Calculated properties

Fe3CoB2 in Fmm2; SCAN (remark: doubtful: it includes the strain energy of another functional's geometry); energy of mixing from Fe2B and Co2B in the I4/mcm structure: -6.602 meV/atom